Simulation summary

With r2SCAN+D3(BJ), we obtain for a nanosheet of tetragonal Ca3Cu2O4Br2 (space group #139) (2-layer slab) a cleavage energy E_cl of 0.35 J m⁻².

Calculations on a sheet of CrSb3S8 (space group R-3m) (2 layers) with rVV10 yield a cleavage energy E_cl of 0.37 J m⁻².

Calculations on a nanosheet of triclinic ZrS2IBr (space group #2) (1-layer slab) with PET-OMAD-S+D3(BJ) (machine-learned potential) yield a cleavage energy E_cl of 0.42 J m⁻².

With r2SCAN+rVV10, we obtain for a sheet of La2PbI2 (space group P-3m1) (1 layer) a cleavage energy E_cl of 0.19 J m⁻².

Calculations on a nanosheet of trigonal ordered In0.5Ga0.5Te (space group #164) (3-layer slab) with rVV10 yield a cleavage energy E_cl of 0.32 J m⁻².